At the PBEsol level, ordered Ga0.25Al0.75Sb0.75As0.25 (Pm) shows a computed lowest direct bandgap of 0.222 eV.

At the GW (G₀W₀@PBE) level, Na2CO3 (P63/mmc) (-1.5% biaxial strain in the (0001) plane) shows a computed lowest direct bandgap of 5.923 eV.

At the r2SCAN+SOC level, ordered RbHgTe0.5Se0.5 (C2/m) shows a computed lowest direct bandgap of 2.061 eV.

At the DD-PBE0 level, BeTe2Zn (R3m) (under biaxial strain of +3% in the (0001) plane) shows a computed lowest direct bandgap of 2.450 eV.

At the HSE06+D3(BJ) level, F2O6P2Sn (P-3) shows a computed lowest direct bandgap of 6.891 eV.

At the r2SCAN0 level, HgOScSe (C2/m) shows a computed lowest direct bandgap of 2.952 eV.

According to DD-RSH-CAM, tetragonal KNbO3 has a computed lowest direct bandgap of 5.005 eV.

At the evGW0@r2SCAN level, CaPZn (C2/m) shows a computed lowest direct bandgap of 1.633 eV.

According to HSE06, Ba2LaNbO6 (C2/m) has a computed lowest direct bandgap of 4.753 eV.

At the PBEsol+D3 level, CdIn4P4S (R3m) (-1% biaxial strain in the (0001) plane) shows a computed lowest direct bandgap of 0.578 eV.

At the PBE0 level, ordered Cd0.4Zn0.6S0.6Se0.4 (R3m) (uniaxial strain ε = +0.8% along [0001]) shows a computed lowest direct bandgap of 2.925 eV.

At the r2SCAN0 level, CsHS (P21/m) shows a computed lowest direct bandgap of 5.195 eV.

At the HSE03+SOC level, the (11-20) face of ordered Ga0.25Al0.75P0.25Sb0.75 (R3m) (film thickness 10.6 Å) shows a computed lowest direct bandgap of 1.247 eV.

At the r2SCAN0 level, ordered Hg0.4Zn0.6S0.6Te0.4 (R3m) shows a computed lowest direct bandgap of 0.724 eV.

At the PBEsol level, BeMg3Se2Te2 (Pmm2) shows a computed lowest direct bandgap of 1.920 eV.

According to PBEsol, La6MoO12 (R-3) has a computed lowest direct bandgap of 2.473 eV.